DFT-PBE run on Tm3O3ICl2 (R-3) finished: ρ_calc = 5.99 g/cm³, E_compound − E_competing phases = 10 meV atom⁻¹